Simulation summary

a model fitted to full electron-phonon transport (PBEsol, on bands fitted to HSE06's, with spin-orbit coupling) run on HgMg₃S₄ (P4̄3m, cubic) finished: peak directionally averaged thermoelectric power factor for holes, predicted by a model fit to full matrix elements = 7.4 μW/(cm K²)
DFT-r2SCAN run on Li₂KRbS₂ (P4mm, tetragonal) finished: average atomic basin volume of rubidium from Bader analysis = 28.1 Å^3, average atomic basin volume of potassium from Bader analysis = 22.2 Å^3, average atomic basin volume of lithium from Bader analysis = 3.7 Å^3, average atomic basin volume of sulfur from Bader analysis = 39.2 Å^3
DFT-r2SCAN run on aluminium monoxycarbide (Al₂CO) (R3̄m, rhombohedral) finished: static dielectric constant κ = 14
RPBE run on ScThGe₄ (Amm2, orthorhombic), (102) surface plane (remark: on the second side of (102), next to Ge and Th) finished: RPBE energy barrier for N₂ dissociation from the molecularly adsorbed state = 1.38 eV, RPBE activation energy for N₂ dissociation from the gas phase = 1.12 eV, RPBE transition-state energy for N₂ dissociation = 1.119 eV
r2SCAN+rVV10 run on digallium selenide (Ga₂Se) (P3̄m1, trigonal) finished: E_f = -0.4 eV/atom
DFT-r2SCAN run on CoFe₆Ge (R3̄m, rhombohedral) finished: germanium 4p occupation number per atom = 3.4, centroid of the occupied Ge 4p PDOS (E_F = 0) = -4.65 eV
rVV10 run on VHgBr4 (C2/m) (remark: not the ground state) finished: frequency of the lowest Γ-point optical mode (negative values denote imaginary frequencies) = 37.74 cm-1
r2SCAN+SOC run on In₂Ba₃P₄ (C2/c, monoclinic), electron transport finished: peak τ-scaled power factor σS²/τ at 300 K = 19 ×10¹⁰ W/(m K² s), peak τ-scaled power factor σS²/τ at 600 K = 35 ×10¹⁰ W/(m K² s), peak τ-scaled power factor σS²/τ at 900 K = 43 ×10¹⁰ W/(m K² s)
DFT-r2SCAN run on MnIr5Ga4 (P4/mmm) finished: gallium 4p occupation number per atom = 2.2, centroid of the occupied Ga 4p PDOS (E_F = 0) = -5.40 eV
DFT-r2SCAN run on Al₃WV₁₂ (Pmmm, orthorhombic) finished: W-site V_zz = -5.66 ×10²¹ V/m², W quadrupolar asymmetry parameter η_Q = 0.81
DFT-r2SCAN run on SnAlNi₃ (Cmc2₁, orthorhombic) finished: density ρ = 7.99 g/cm³, energy above the convex hull of competing phases = 27 meV/atom, E_coh = 4.54 eV/atom, electronic DOS g(E_F) = 0.43 per eV per atom
DFT-r2SCAN run on GeSi2S6 (C2/c) finished: energy above the convex hull = 64 meV/atom, E_coh = 4.01 eV/atom, density ρ = 2.59 g/cm³
DFT-r2SCAN run on HgK₂O₂ (I4/mmm, tetragonal) finished: rms displacement of K along c at 298 K = 0.128 Å, square root of the mean-square displacement (MSD) of K along an axis normal to c at 298 K = 0.130 Å, rms displacement of Hg along c at 298 K = 0.113 Å, square root of the mean-square displacement (MSD) of Hg along an axis normal to c at 298 K = 0.126 Å, rms displacement of O along c at 298 K = 0.117 Å, square root of the mean-square displacement (MSD) of O along an axis normal to c at 298 K = 0.141 Å
DFT-r2SCAN run on U₃NaK₄O₁₂ (Im3̄m, cubic) finished: oxygen 2p occupation number per atom = 4.6, centroid of the occupied O 2p PDOS (E_F = 0) = -2.05 eV
rev-vdW-DF2 run on Al₂GaB₂As₅ (R3m, rhombohedral) (remark: doubtful: the gap is so narrow that the bands may be inverted) finished: electron effective mass = 0.22 m₀
DFT-r2SCAN run on AlLi₃ (Fm3̄m, cubic) finished: frequency of the lowest Γ-point optical mode (negative values denote imaginary frequencies) = 245.9 cm-1